DFT results

Task: estimate the r2SCAN+rVV10 result for monoclinic Cs₃Tb₂TmS₆ in C2/m.
Answer: electron band mass 0.47 mₑ